Calculated properties

formula	symmetry	functional	remark	result
rhombohedral ordered Zr0.75Ti0.25Fe2	R3m, no. 160	r2SCAN meta-GGA	-	maximum on-site magnetic moment 2.53 μB; saturation magnetisation μ_0M_s 0.94 T; spin polarization ratio at the Fermi energy (absolute value) 4 %
orthorhombic FeGeAs	Pmn2_1, no. 31	r2SCAN meta-GGA	-	maximum on-site magnetic moment 2.01 μB; saturation magnetisation μ_0M_s 0.00 T; spin polarization ratio at the Fermi energy (absolute value) 0.00 %; energy change from FM to the most stable non-FM ordering -100 meV per magnetic atom
hexagonal La5Sn3C	P6_3/mcm, no. 193	r2SCAN meta-GGA	-	maximum on-site magnetic moment 0.08 μB; saturation magnetisation μ_0M_s 0.04 T; spin polarization ratio at the Fermi energy (absolute value) 50 %
tetragonal Li15Mg4Ge	P4/mmm, no. 123	r2SCAN+rVV10	the magnetic order is undecided	maximum on-site magnetic moment 0.04 μB; saturation magnetisation μ_0M_s 0.02 T; spin polarization ratio at the Fermi energy (absolute value) 9 %
orthorhombic Ti2VO5	Cmcm, no. 63	HSE06 hybrid DFT	the magnetic order is undecided	maximum on-site magnetic moment 1.80 μB; saturation magnetisation μ_0M_s 0.00 T
triclinic IrO3F	P-1, no. 2	r2SCAN+rVV10	the magnetic order is undecided	maximum on-site magnetic moment 0.48 μB; saturation magnetisation μ_0M_s 0.00 T; spin polarization ratio at the Fermi energy (absolute value) 0.00 %; energy change from FM to the most stable non-FM ordering -2 meV per magnetic atom
orthorhombic Y6InSi2	Immm, no. 71	r2SCAN meta-GGA	-	maximum on-site magnetic moment 0.06 μB; saturation magnetisation μ_0M_s 0.02 T; spin polarization ratio at the Fermi energy (absolute value) 4 %